Calculated properties

Calculations on NaBaSF (No. 129) with N12 yield a unit-cell volume of 176.3 Å³ and a number of formula units Z of 2.
Calculations on InPt (Pm-3m) with PBE yield a unit-cell volume of 36.77 Å³, a number of formula units Z of 1 and a volume per atom of 18.39 Å³.
Calculations on KRbS (No. 131) with r2SCAN yield a unit-cell volume (6 atoms) of 220.0 Å³.
Calculations on Zr2WTi2C5 (R3m) with r2SCAN yield a unit-cell volume (hexagonal axes) of 339.7 Å³ and a number of formula units Z of 3.
With BEEF-vdW, we obtain for Cs2GeCl5I (No. 107) a unit-cell volume of 648.7 Å³ and a number of atoms in the cell of 18.
With r2SCAN+rVV10, we obtain for Au2SnMoS6 (No. 44) a unit-cell volume (Z = 2) of 610.6 Å³.
With r2SCAN+rVV10, we obtain for BrF5 (No. 36) a unit-cell volume (Z = 4) of 342.5 Å³ and a volume per atom of 14.27 Å³.
Calculations on Ga5P4As (I-4m2) with GFN1-xTB (tight binding) yield a unit-cell volume of 455.5 Å³ and a number of formula units Z of 2.
Calculations on Dy8CoGa2Al (Cmc21) with PBE yield a unit-cell volume of 1212 Å³ and a number of formula units Z of 4.
Calculations on NiPd3SiGe3 (Pm) with PET-OMat-S (machine-learned potential) yield a unit-cell volume of 248.3 Å³ and a number of formula units Z of 2.
Calculations on Nb7B2 (No. 65) with r2SCAN yield a unit-cell volume of 271.4 Å³ and a number of atoms in the cell of 18.
Calculations on PbCd2S2Se (No. 156) with PBE yield a unit-cell volume (6 atoms) of 181.1 Å³.
With HSE06, we obtain for RbBrF2 (No. 166) a unit-cell volume (hexagonal axes) of 335.5 Å³, a number of formula units Z of 3 and a volume per atom of 27.96 Å³.
Calculations on BaB3N3F2 (P-3) with r2SCAN+rVV10 yield a unit-cell volume (18 atoms) of 226.4 Å³.
Calculations on Sr5Mg (No. 189) with mBEEF yield a unit-cell volume (6 atoms) of 305.2 Å³.
Calculations on KGaSi (No. 194) with LDA yield a unit-cell volume (6 atoms) of 154.0 Å³.
With HSE06, we obtain for Ga4AlAs3Sb2 (No. 44) a unit-cell volume of 503.5 Å³ and a number of atoms in the cell of 20.
Calculations on In3Ga4SbAs6 (Cm) with GFN1-xTB (tight binding) yield a unit-cell volume of 701.6 Å³, a number of formula units Z of 2 and a volume per atom of 25.06 Å³.
Calculations on VSiC2 (No. 6) with PET-OMat-S (machine-learned potential) yield a unit-cell volume (Z = 5) of 196.4 Å³.
Calculations on LaMn7O12 (No. 12) with r2SCAN+U yield a unit-cell volume (Z = 2) of 420.0 Å³.
Calculations on Zn4CuSi (P4/mmm) with HISS yield a unit-cell volume of 97.67 Å³ and a number of formula units Z of 1.
With SevenNet-0 (machine-learned potential), we obtain for HfNbInC (No. 164) a unit-cell volume (Z = 2) of 136.3 Å³ and a volume per atom of 17.04 Å³.
Calculations on Cr2(PO4)I (P21/c) with r2SCAN+U yield a unit-cell volume of 494.4 Å³, a number of formula units Z of 4 and a volume per atom of 15.45 Å³.
Calculations on Sr2BiF2 (I4/mmm) with PBEsol yield a unit-cell volume (10 atoms) of 231.9 Å³ and a volume per atom of 23.19 Å³.